Calculated properties

Formula; Symmetry; Functional; Result
IF3 (iodine trifluoride); Pnma; r²SCAN+D4; cell volume (Z = 4) 269.1 Å³
Rb2SiF2Cl4; C2/m; r²SCAN+SOC; "cell volume V 450.5 Å³; number of formula units Z 2"
LaCr2Ge2C; P4/mmm; HSE06; "volume of the conventional unit cell 95.89 Å³; number of formula units Z 1"
Cs2HgCl4 (cesium tetrachloromercurate); P21; PBEsol; "cell volume V 500.6 Å³; number of formula units Z 2"
Au4Pd3; Immm; EAM (force field); unit-cell volume (14 atoms) 223.9 Å³
Fe9Ge; C2; r2SCAN; volume of the unit cell (Z = 2) 244.2 Å³
cubic potassium hexabromopalladate(IV); -; r²SCAN+rVV10; unit cell volume (36 atoms) 1056 Å³
Al2InScN4; P2/m; MACE-MPA-0 (machine-learned potential); "unit-cell volume 82.88 Å³; number of formula units Z 1; volume per atom 10.36 Å³"
Ag4Pt3Rh4Pd; Cm; HSE06; "unit cell volume (Z = 2) 366.8 Å³; volume per atom 15.28 Å³"
face-centered cubic cobalt; -; MEAM (force field); "unit cell volume (4 atoms) 44.23 Å³; volume per atom 11.06 Å³"
Cu2LiSbS4; I-4; HSE06; volume of the unit cell (Z = 2) 323.4 Å³
PtNi4Mn; Amm2; r2SCAN; "unit cell volume 142.7 Å³; number of atoms in the cell 12"
Be2YbEuSi2; P-3m1; r2SCAN; "volume of the conventional unit cell 111.7 Å³; number of formula units Z 1; volume per atom 18.61 Å³"
C2H12B10; C2/m; r²SCAN+rVV10; volume of the conventional unit cell (48 atoms) 437.8 Å³
ZrSe2S; P21/m; HSE06; "unit cell volume (Z = 2) 194.4 Å³; volume per atom 24.30 Å³"
GaCuBaP2; Cmc21; HSE06; unit cell volume (Z = 16) 1716 Å³
ordered Ta2V3Ge0.5Si0.5; P-3m1; PET-OMat-S (machine-learned potential); volume of the conventional unit cell (12 atoms) 179.2 Å³
HgCdMg2Te4; Cm; PBEsol; "conventional cell volume 542.8 Å³; number of formula units Z 2; volume per atom 33.93 Å³"
Hf2SnZrSi4O16; Immm; r2SCAN; "volume of the unit cell 485.3 Å³; number of atoms in the cell 48"
SnKAs; P63mc; LDA; unit cell volume (Z = 2) 176.4 Å³
half-Heusler AlLiGe; -; PBEsol; cell volume (Z = 4) 211.2 Å³
InCd3; Pm-3m; PBE; "cell volume 96.23 Å³; number of formula units Z 1; volume per atom 24.06 Å³"
In3P2As; Imm2; PBEsol; "cell volume V 315.3 Å³; number of atoms in the cell 12; volume per atom 26.28 Å³"
Cd2HfTiO6; R3; PET-OMat-S (machine-learned potential); "volume of the conventional unit cell (hexagonal axes) 387.2 Å³; number of atoms in the cell 30"
MoV6Se14; P63/m; r²SCAN+D4; "volume of the unit cell (Z = 2) 873.6 Å³; volume per atom 20.80 Å³"
L12 YPd3; Pm-3m; LDA; "unit cell volume 64.68 Å³; number of formula units Z 1"
ZnCsAs; P63/mmc; PET-OMAD-S (machine-learned potential); "cell volume 179.0 Å³; number of atoms in the cell 6"
Cu2MgSiTe3Se; Cm; PBEsol; unit-cell volume (16 atoms) 410.9 Å³
ThAgTlCl6; P-31c; r²SCAN+rVV10; volume of the conventional unit cell (Z = 2) 573.1 Å³
HfSi2; Cmcm; r2SCAN; "unit cell volume 612.4 Å³; number of formula units Z 12"
KNaSb2O6; R3; PBE; "unit-cell volume (hexagonal axes) 457.6 Å³; number of atoms in the cell 30"
Zn2YSrSi2; P-3m1; optB88-vdW; "unit cell volume 131.2 Å³; number of formula units Z 1"